{"compound": "IrSi₂", "space_group": "Cmce", "method": "r2SCAN+SOC", "unit-cell volume [Å³]": 352.3, "number of atoms in the cell": 24}
{"compound": "BiAgSr", "space_group": "P6₃mc", "method": "mBEEF", "remark": "doubtful: it relaxed to a cell whose proportions differ from the given one's by over 8%", "unit-cell volume [Å³]": 183.3, "number of formula units Z": 2}
{"compound": "LaRbF₄", "space_group": "P4/mmm", "method": "DFT (PBEsol)", "unit-cell volume (Z = 1) [Å³]": 107.6}
{"compound": "niobium oxytribromide (NbOBr₃)", "space_group": "Aem2", "method": "r2SCAN+D3(BJ)", "unit-cell volume [Å³]": 645.6, "number of formula units Z": 4}
{"compound": "Sc₄GeAlC₂", "space_group": "P6̄m2", "method": "SevenNet-l3i5 (machine-learned potential)", "unit-cell volume (Z = 1) [Å³]": 137.9, "volume per atom [Å³]": 17.24}
{"compound": "In2Te3", "space_group": "Imm2", "method": "r2SCAN+rVV10", "unit-cell volume [Å³]": 360.4, "number of formula units Z": 2}
{"compound": "InTa₃", "space_group": "Pm3̄n", "method": "SevenNet-0 (machine-learned potential)", "unit-cell volume (8 atoms) [Å³]": 152.1}
{"compound": "WFr₂OCl₅", "space_group": "I4mm", "method": "PET-MAD-S 1.6 (machine-learned potential)", "unit-cell volume (18 atoms) [Å³]": 537.2, "volume per atom [Å³]": 29.85}
{"compound": "body-centered tetragonal tin", "space_group": "I4/mmm", "method": "DFT (PBEsol)", "unit-cell volume (2 atoms) [Å³]": 52.60}
{"compound": "wurtzite mercury sulfide", "method": "DFT (r2SCAN)", "remark": "doubtful", "unit-cell volume (4 atoms) [Å³]": 104.8}
{"compound": "Ni₂Co₃Fe₃", "space_group": "Pmmm", "method": "PET-OMat-S (machine-learned potential)", "unit-cell volume [Å³]": 89.40, "number of atoms in the cell": 8}
{"compound": "HfMoN2", "space_group": "P-6m2", "method": "DFT (PBEsol)", "unit-cell volume [Å³]": 42.97, "number of atoms in the cell": 4}
{"compound": "Sn2GePb", "space_group": "Pmm2", "method": "DFT (PBE)", "unit-cell volume [Å³]": 139.3, "number of atoms in the cell": 4}
{"compound": "Ti₅Ge₃", "space_group": "P6₃/mcm", "method": "DFT (r2SCAN)", "unit-cell volume [Å³]": 256.3, "number of atoms in the cell": 16}
{"compound": "zinc-blende GaAs", "space_group": "F-43m", "method": "PBE0", "unit-cell volume (8 atoms) [Å³]": 182.9, "volume per atom [Å³]": 22.86}
{"compound": "NiPt₂IrSi₄", "space_group": "Pm", "method": "DFT (r2SCAN)", "unit-cell volume [Å³]": 112.8, "number of atoms in the cell": 8}